When InN is calculated with GGA-PBEsol, the unit cell volume (Z = 2) is 62.11 Å³.